Simulation summary

Calculations on NiAu3 (No. 123) with EAM (force field) yield a cell volume (4 atoms) of 62.12 Å³.